Fe2Ba2Ge2N [C2/m, no. 12]; r2SCAN meta-GGA; ΔE_hull 7 meV/atom; cohesive energy Ec 4.22 eV atom⁻¹; total DOS at the Fermi energy 0.40 per eV per atom; Sommerfeld parameter γ from the bare DOS at EF 6.58 mJ/(mol K²); theoretical density 5.78 g/cc
LaCoAs2 [P4/nmm], (100) surface, 11.7 Å film; PBEsol+DMFT; electronic specific heat coefficient 9.764 mJ/(mol K²)